DFT results

When La4Ag3Zn (P4/mmm) (at 8 GPa) is calculated with DFT (PBEsol), the lowest optical phonon frequency at Γ (imaginary shown as negative) is 44.73 cm⁻¹.
When MgTi2Co2 (P4/mbm) is calculated with DFT (r2SCAN), the bare plasma frequency ωpl is 2.49 eV, the r.m.s. Fermi speed is 2.36 ×10⁵ m/s, the ρλ is 20.0 ×10⁻¹⁶ Ω m², the plasma frequency along the direction where it is lowest is 2.34 eV, the maximum plasma frequency is 2.55 eV and the resistivity–mean free path product along the best axis is 18.9 ×10⁻¹⁶ Ω m².
When Hf substituting for Zr in L12 ZrAl3 (Pm-3m) (1 in 8) is calculated with DFT (PBEsol), the substitution energy is 0.39 eV.
We ran DFT (r2SCAN) on tetragonal HfRuIr2 (P4/mmm, No. 123) and found that its interband ε2 at 3 eV is 18 and its interband ε2 at 5 eV is 15.